First-principles data

Crystal & Space group & Theory & Result \\
\hline
Zr2Co2PSb & R3m & DFT-PBEsol & unit cell volume (hexagonal axes, 18 atoms) 298.4 Å³ \\
Nb2CSi & R-3m & PET-OMat-S (machine-learned potential) & unit cell volume (hexagonal axes) 172.8 Å³; number of formula units Z 3 \\
V7Rh & Im-3m & DFT-PBEsol & unit cell volume (16 atoms) 206.4 Å³; volume per atom 12.90 Å³ \\
NbV2Sb & P42/mmc & DFT (r2SCAN) & volume of the conventional unit cell 130.0 Å³; number of formula units Z 2; volume per atom 16.25 Å³ \\
InAlAsSb & Pmm2 & DFT-PBE & conventional cell volume 118.6 Å³; number of atoms in the cell 4; volume per atom 29.66 Å³ \\
MgAl2HfO6 & Imm2 & DFT-PBE & cell volume V (20 atoms) 195.0 Å³; volume per atom 9.751 Å³ \\
Cu2Sb2S5 & C2/m & r²SCAN+rVV10 & unit cell volume 389.3 Å³; number of formula units Z 2 \\
TiPt2Se5Te & Cm & r²SCAN+D3(BJ) & volume of the conventional unit cell 418.3 Å³; number of atoms in the cell 18 \\
Co4NiVS8 & R3m & DFT-PBEsol & unit cell volume (hexagonal axes) 595.8 Å³; number of atoms in the cell 42; volume per atom 14.19 Å³ \\
SrAg2PbGe & Imm2 & HISS & cell volume V 245.1 Å³; number of formula units Z 2; volume per atom 24.51 Å³ \\
NaLi2As & Fm-3m & DFT (r2SCAN) & conventional cell volume 263.8 Å³; number of atoms in the cell 16 \\
Rb2AsOF5 & I4mm & DFT-PBEsol & cell volume V (Z = 2) 313.8 Å³; volume per atom 17.43 Å³ \\
8H-zinc(II) sulfide & - & Stillinger-Weber (force field) & volume of the conventional unit cell (Z = 8) 316.0 Å³ \\
HfZrTiN3 & Imm2 & MACE-MPA-0 (machine-learned potential) & unit-cell volume (12 atoms) 135.3 Å³ \\
Na2ThP2 & P-3m1 & DFT (r2SCAN) & unit cell volume (5 atoms) 122.8 Å³ \\
CoAt2 & I-42d & r²SCAN+rVV10 & cell volume V (12 atoms) 454.0 Å³ \\
CsHg5Cl11 & C2/m & DFT-PBE & cell volume V 1187 Å³; number of atoms in the cell 34 \\
In4As3Sb & Amm2 & PET-OMat-S (machine-learned potential) & cell volume 501.9 Å³; number of formula units Z 2 \\
InAlW2O8 & P-3m1 & r²SCAN+U & unit-cell volume 195.8 Å³; number of formula units Z 1; volume per atom 16.32 Å³ \\
KScTi2O6 & Pmm2 & SevenNet-l3i5 (machine-learned potential) & unit cell volume 128.8 Å³; number of atoms in the cell 10 \\
Mg2Si2P3As & C2 & PET-OMAD-S (machine-learned potential) & conventional cell volume (16 atoms) 341.0 Å³ \\
Y2MgGa2 & P4/mbm & DFT (r2SCAN) & cell volume V (10 atoms) 233.1 Å³ \\
sc arsenic & - & rev-vdW-DF2 & conventional cell volume 20.21 Å³; number of atoms in the cell 1 \\
GaAl3N4 & Cm & MACE-MPA-0 (machine-learned potential) & conventional cell volume 175.0 Å³; number of atoms in the cell 16 \\
SeBrF & P21 & r²SCAN+D4 & conventional cell volume (6 atoms) 153.1 Å³ \\
TiNiCuAl & P63mc & EAM (force field) & unit cell volume 121.2 Å³; number of atoms in the cell 8 \\
copper monoselenide & P42/mmc & optB88-vdW & cell volume V 85.15 Å³; number of formula units Z 2 \\
PdAuSn8 & C222 & DFT-PBE & conventional cell volume 524.9 Å³; number of formula units Z 2; volume per atom 26.25 Å³ \\
AuCu5Cl6 & R3 & DFT-PBE & volume of the unit cell (hexagonal axes) 753.2 Å³; number of formula units Z 3; volume per atom 20.92 Å³ \\
Al2PBi & R3m & DFT-PBEsol & cell volume (hexagonal axes, 12 atoms) 307.9 Å³ \\
SrInGeH & P3m1 & DFT (LDA) & unit-cell volume (Z = 1) 80.92 Å³; volume per atom 20.23 Å³ \\
Ru4Rh & P-3m1 & DFT (r2SCAN) & cell volume V 135.4 Å³; number of formula units Z 2 \\